{"formula": "LaIr12B6", "sg": "R-3m", "xc": "DFT (r2SCAN)", "remark": "metallic, and in good metals electrons carry most of the heat", "bulk modulus divided by modulus of rigidity": 3.63, "longitudinal wave speed cL [km/s]": 4.84, "vt [km/s]": 2.17, "average acoustic velocity [km/s]": 2.45, "Debye temperature TD [K]": 310, "κL,min [W/(m K)]": 0.92}